{"compound": "N6ScY5", "space_group": "C2/m, #12", "method": "r²SCAN", "static dielectric constant": 111.0}
{"compound": "Ga2GeMgN4", "space_group": "I-42m, #121", "method": "HSE", "calculated energy band gap [eV]": 3.43}